Computed values

We ran OFR2 on tetragonal SrCdZnSi2 (space group I-4m2) and found that its volume of the conventional unit cell (Z = 2) is 204.1 Å³.

We ran r2SCAN+rVV10 on orthorhombic Cs2BaCdBi2 (space group Pmc21) and found that its volume of the conventional unit cell (Z = 2) is 490.9 Å³.

When cubic ordered Hf0.5Zr0.5Co2 (space group F-43m) is calculated with SevenNet-l3i5 (machine-learned potential), the volume of the conventional unit cell (24 atoms) is 327.6 Å³ and the volume per atom is 13.65 Å³.

We ran r2SCAN-L on hexagonal MgZnY (space group P-62m) and found that its volume of the conventional unit cell (9 atoms) is 211.2 Å³ and its volume per atom is 23.47 Å³.